Simulation summary

We ran r²SCAN on WRhIr in #11 and found that its electronic density of states N(E_F) with SO coupling is 0.58 per eV per atom and its cohesive energy with SOC is 6.69 eV atom⁻¹.